Compound & Symmetry & Method & Resistivity times mean free path along worst axis [×10⁻¹⁶ Ω m²] \\
\hline
Zr3Ta & No. 59 & DFT (r2SCAN) & 13.9 \\